BiP3O9 (space group P21/c) by r2SCAN meta-GGA => number of 6s electrons per bismuth atom in filled states 1.9, occupied Bi 6s band centre relative to the VBM -7.34 eV, number of 6p electrons per bismuth atom in filled states 1.1, occupied Bi 6p band centre relative to the VBM -4.97 eV, number of 3p electrons per phosphorus atom in filled states 1.1, occupied P 3p band centre relative to the VBM -5.91 eV
ordered Rb0.5K0.5PbCl3 (space group Amm2) by r2SCAN+rVV10 => hole effective mass along the a axis 0.33 mₑ, c-axis hole mass mh,c 0.45 mₑ, hole mass along the b-axis 0.46 mₑ